At the r²SCAN with hybrid band edges level, amorphous Ga0.7Y0.3O1.5 on GaAs (remark: a learned potential made the glass; this method failed its lab check) shows an electron barrier of 0.783 eV and a hole barrier of 3.196 eV.
According to r²SCAN+U+rVV10, FrVOCl₄ [C2, no. 5] has an energy above hull of 3 meV/atom, a density of 3.76 g/cm³ and a formation energy with spin-orbit coupling of -1.709 eV/atom.
At the r²SCAN with HSE06's shift level, amorphous GeSbTeSe (atomic ratio Ge:Sb:Te:Se = 25:14:6:55) (remark: a learned potential made the glass) shows a refractive index at 1550 nm of 3.259.
According to PET-OMAD-S (machine-learned potential), Ta₂WAl intermetallic [P4/mmm, no. 123] has a shear modulus (Hill average) of 81.62 GPa, a Young's modulus (Hill average) of 214.9 GPa, an elastic constant C11 of 272.2 GPa, an elastic constant C12 of 176.2 GPa, an elastic constant C13 of 143.5 GPa and an elastic constant C33 of 288.3 GPa.
At the HSE06 level, the thallium yttrium sulfide TlYS₂ [R3̄m, no. 166] shows a calculated band gap of 2.1 eV.
According to r²SCAN+U, Sr₂La₂CoW₂O₁₂ [R3̄m, no. 166] has a percent change of axes for 1 percent of volume (a) of 0.30 and a percent change of axes for 1 percent of volume (c) of 0.40.
According to r²SCAN+rVV10 with HSE06 band edges, interstitial H in Nb2S9 [P-1] has an emission width at 300 K (electron capture at charge 0) of 0.25 eV.
At the HSE06 level, the (112̄0) face of lanthanum gallium aluminum germanide La₂GaAl₂Ge [P6̄m2, no. 187] (d_slab = 8.6 Å) shows a work function of 3.9 eV.
According to r2SCAN, a beta-Mn-type Mo₃Al₂C(110) slab (2 Mo termination above 2 Al) has an outer atoms move out from slab middle (Mo) of -0.24 Å.
At the HSE06@PBE level, ZrO2 [Pnma] shows a calculated band gap of 6.2 eV. In experiments on ZrO2 (phase not stated), the band gap is 5.6 eV.
According to r2SCAN, YAgP2 [P4/nmm] has a resistivity times mean free path along worst axis of 401 ×10⁻¹⁶ Ω m².
At the r²SCAN+rVV10 level, the sodium cerium plutonium selenide NaCePu₂Se₄ [P2/m, no. 10] shows a field gradient Vzz (Na) of 0.09 ×10²¹ V/m², a field gradient's asymmetry (Na) of 0.40, a quadrupole coupling size (Na) of 0.238 MHz and a highest NQR line (Na) of 0.122 MHz.
At the r²SCAN+rVV10 level, the actinium palladium bromide AcPdBr [P3̄m1, no. 164] shows an energy above hull of 68 meV/atom, a cohesive energy of 4.71 eV/atom, a density of 7.26 g/cm³ and a formation energy with spin-orbit coupling of -1.454 eV/atom.
At the r²SCAN+U level, Zn₂NiSbO₆ [P2₁/m, no. 11] shows an electrons per atom (filled shells, Zn 3d) of 9.9, a band centre from the valence band top (filled shells, Zn 3d) of -4.63 eV, an electrons per atom (filled shells, Ni 3d) of 8.0, a band centre from the valence band top (filled shells, Ni 3d) of -3.33 eV, an electrons per atom (filled shells, Sb 5s) of 0.7 and a band centre from the valence band top (filled shells, Sb 5s) of -8.57 eV.
According to r²SCAN+U+rVV10, the cesium nickel gold oxide Cs₂NiAuO₄ [Fdd2, no. 43] has a calculated band gap of 1.1 eV.
At the MACE-MPA-0 (machine-learned potential) level, ordered CuSn₀.₅Si₀.₅P₂ [I4̄, no. 82] shows a bulk modulus of 70 GPa.
At the HSE06 + spin-orbit coupling level, Si0.34375Ge0.65625/Si0.875Sn0.125 on Si0.25Ge0.75(001) shows an electron barrier from the first layer into the second of -0.310 eV, a hole barrier from the first layer into the second of 0.192 eV, a calculated first layer's gap of 0.886 eV and a calculated second layer's gap of 0.768 eV.
According to r2SCAN, shandite-type Ni₃Sn₂S₂ [R3̄m, no. 166] has an interband ε2 (3 eV) of 11 and an interband ε2 (5 eV) of 7.7.
According to r²SCAN+U, the manganese tin oxide Mn₂Sn₃O₈ [C2/m, no. 12] has a mean spins with what they induce (Mn) of 5 μB.
At the r²SCAN+rVV10 level, the barium bismuth iron sulfide Ba₂BiFeS₅ [Pnma, no. 62] (T = 300 K) shows a median free path (heat carriers) of 34 nm, a median speed (heat carriers) of 1.9 km/s and a median lifetime (heat carriers) of 18 ps.
According to r²SCAN+rVV10, cubic MgAg(111) on a cubic LaMg₂(111) substrate has a work of separation of 1.96 J/m², a shortest distance across of 2.71 Å and a contact potential of 0.81 eV.
At the HSEsol level, the (010) surface of ScAgTe2O8 [Cmmm] (10.7 Å film) shows a surface electron affinity of 5.7 eV.
At the r2SCAN level, Y₃Sc₂Sn₃ intermetallic [P6₃/mcm, no. 193] shows a sizes of spin moments (with spin-orbit coupling, Sc) of 0.16 μB and a net spin moment (with spin-orbit coupling) of 0.81 μB per formula unit.
According to DD-r²SCANH, Cl substituting for I in Fr2YInI6 [Fm-3m] (1 in 24) has a calculated widest gap near the Fermi level of 4.104 eV and a calculated gap between filled and empty levels of 4.104 eV.